Within DFT-r2SCAN, Ta5Nb4 (space group Fmmm) (-1.5% uniaxial strain along [010]) is found to have a longest Ta bond length in the first coordination shell of 2.879 angstrom.